Computed values

Calculations on hole transport in pseudobrookite-type Sc₂TiO₅ with HSE06 with spin–orbit coupling yield a Seebeck coefficient at 600 K (doping 1e+18 per cm³) of 715 μV/K, a Seebeck coefficient at 600 K (doping 1e+19 per cm³) of 517 μV/K, a Seebeck coefficient at 600 K (doping 1e+20 per cm³) of 321 μV/K and a Seebeck coefficient at 600 K (doping 1e+21 per cm³) of 143 μV/K.
Calculations on Ca₅CrN₅ (Pbcm) with r2SCAN shifted to the HSE06 gap yield a calculated onset above band gap of 0.05 eV, an onset of direct absorption at 10 per μm of 1.77 eV, a direct absorption at 589 nm of 13 per μm and an efficiency of an ideal solar cell 0.5 μm thick by direct absorption of 26.7 %.
With r2SCAN, we obtain for Y₂IrPdGa₄ (Amm2) a states at the Fermi level of 0.48 per eV per atom.
With r2SCAN+U, we obtain for Fe₄Ti₂O₉ (P1) a magnetisation of 0.37 T.
Calculations on CaAgGe₂O₆ (C2/c) with r2SCAN yield a distance to the next valence band of its spin of 0.00 eV.
Calculations on Na11AgAl4F24 (R3) with r2SCAN, of the electrons alone, at long wavelengths yield a birefringence of 0.001 and a refractive index of 1.376.
Calculations on CaZnOSe (Cmc21) with r2SCAN yield a hole mass (along a) of 0.21 m_e, a hole mass (along b) of 1.7 m_e and a hole mass (along c) of 2.2 m_e.
With HSE03+SOC, we obtain for Sn₃GeO₈ (C2/m) a calculated smallest direct gap of 2.622 eV.
Calculations on Se vacancy in zinc-blende BeSe (F-43m) with r2SCAN with HSE06 band edges yield an emission width at 300 K (electron capture at charge +2) of 0.42 eV.
Calculations on BaAg₂ZnGa (Imm2) with r2SCAN yield a states at the Fermi level of 0.49 per eV per atom.
With r2SCAN, we obtain for FeCo₆Pt (C2/m) a states at the Fermi level of 0.81 per eV per atom.
Calculations on V3Cr3Sn2 (R32) (1 + 1 superlattice) with r2SCAN-L yield a density of states within about 0.4 eV of the Fermi level of 0.748 states/eV per atom.
Calculations on glassy Hf₀.₅Zr₀.₃₄Al₀.₁₆O₁.₃₃N₀.₄ with r2SCAN+rVV10 (remark: a learned potential made the glass) yield an electronic dielectric constant of 4.98 and a static dielectric constant of 21.6.
With r2SCAN, we obtain for YCuZnAl₂ (I4mm) a lowest optical phonon at the zone centre (negative if imaginary) of 122.6 cm⁻¹.
Calculations on Ta₂V₂C₃ (C2/m) with r2SCAN yield a rms displacement along one axis at 298 K (Ta) of 0.050 Å, a rms displacement along one axis at 298 K (V) of 0.053 Å and a rms displacement along one axis at 298 K (C) of 0.058 Å.
With r2SCAN+U, we obtain for CaNi(SeO4)2 (R-3) a quadrupole coupling size (Ni) of 2.72 MHz, a highest NQR line (Ni) of 1.36 MHz, a field gradient Vzz (Se) of -1.49 ×10²¹ V/m² and a field gradient's asymmetry (Se) of 0.00.